Calculated properties

- Co4Mn3Ge in I4/mmm, tetragonal: DFT (r2SCAN) unit-cell volume 183.8 Å³, number of formula units Z 2, volume per atom 11.49 Å³
- Hg3BO3 in R-3, rhombohedral: DFT (PBEsol) cell volume V (hexagonal axes) 719.9 Å³, number of atoms in the cell 42
- RuCaSrBaO6 in F-43m, cubic: MACE-MPA-0 (machine-learned potential) (remark: not the ground state) volume of the unit cell 585.4 Å³, number of formula units Z 4
- PaRaO2N in P4/mbm, tetragonal: DFT (r2SCAN) unit-cell volume (10 atoms) 176.7 Å³
- SnO2 in C2/c: DFT (PBE) volume of the conventional unit cell (24 atoms) 406.2 Å³
- TaLiTe2 in P63/mmc, hexagonal: DFT (r2SCAN) unit cell volume (8 atoms) 182.1 Å³
- PtK2C2 in P-3m1, trigonal: TPSS conventional cell volume (Z = 1) 122.9 Å³, volume per atom 24.58 Å³
- Ta8PdCu in R-3m: r2SCAN+rVV10 unit cell volume (hexagonal axes) 510.6 Å³, number of atoms in the cell 30
- AlYLu2O6 in R32: PET-OMat-S (machine-learned potential) unit cell volume (hexagonal axes, 30 atoms) 404.5 Å³
- SnZnCSe in I212121, orthorhombic: DFT (PBE) cell volume (Z = 4) 318.3 Å³
- HfNb2Au in P4/mmm: HISS unit-cell volume 75.21 Å³, number of atoms in the cell 4
- In4PAs3 in R3m, rhombohedral: DFT (PBEsol) unit cell volume (hexagonal axes) 660.4 Å³, number of formula units Z 3
- Al3Y3In2N8 in Cm, monoclinic: DFT (PBE) volume of the conventional unit cell (Z = 2) 471.3 Å³
- MnMgN2 in Pnma, orthorhombic: DFT (r2SCAN) unit cell volume (Z = 4) 171.8 Å³
- Ga2CaSr2 in P4/mbm, tetragonal: DFT (r2SCAN) volume of the unit cell 327.3 Å³, number of formula units Z 2
- Al2Zr5B3 in R-3m, rhombohedral: DFT (r2SCAN) unit cell volume (hexagonal axes, Z = 3) 538.4 Å³
- Al2GaInN3P in Pm, monoclinic: PET-MAD-S 1.6 (machine-learned potential) unit cell volume (Z = 1) 110.1 Å³
- PbSi6 in P-3m1, trigonal: DFT (r2SCAN) unit cell volume 1689 Å³, number of atoms in the cell 77
- InBiSe2S in R3m, rhombohedral: r2SCAN+rVV10 conventional cell volume (hexagonal axes, Z = 3) 392.1 Å³
- NiCo2Fe in P4/mmm, tetragonal: MACE-MPA-0 (machine-learned potential) volume of the conventional unit cell 45.05 Å³, number of atoms in the cell 4
- Cu4Bi4Se9 in Pnma, orthorhombic: DFT (r2SCAN) cell volume 1661 Å³, number of formula units Z 4
- CuPtBa6 in P-31c, trigonal: DFT (r2SCAN) conventional cell volume (Z = 2) 821.4 Å³
- silicon ditelluride in Pa-3, cubic: DFT (PBEsol) unit cell volume (Z = 4) 303.7 Å³
- Al7PSb6 in I-4m2, tetragonal: hybrid DFT (HSE06) unit cell volume 781.9 Å³, number of atoms in the cell 28
- K2CdF4 in Pbam: DFT (r2SCAN) unit-cell volume 240.8 Å³, number of atoms in the cell 14
- AlGa3BAs5 in Imm2, orthorhombic: DFT (PBEsol) volume of the conventional unit cell 415.7 Å³, number of atoms in the cell 20, volume per atom 20.78 Å³
- RhPtAgAl3 in P4mm: DFT (PBEsol) volume of the unit cell (6 atoms) 86.68 Å³
- Al2GaScN4 in P4mm, tetragonal: DFT (PBEsol) conventional cell volume 75.33 Å³, number of formula units Z 1, volume per atom 9.417 Å³
- Ag3Ba4F11 in R3m, rhombohedral: r2SCAN+rVV10 conventional cell volume (hexagonal axes, Z = 3) 1017 Å³, volume per atom 18.84 Å³
- FeBrCl in I-4, tetragonal: r2SCAN+U unit cell volume 591.4 Å³, number of atoms in the cell 24
- magnesium oxide in P3m1, trigonal: rigid-ion Morse (force field) unit cell volume (10 atoms) 121.2 Å³
- Cd4Ac4As3PO4 in I4mm, tetragonal: SevenNet-0 (machine-learned potential) volume of the unit cell 709.2 Å³, number of atoms in the cell 32